Simulation summary

r2SCAN+rVV10 predicts that orthorhombic CsMgPt₅Bi₂ (Amm2) has a net moment per formula unit of 0.00 μB.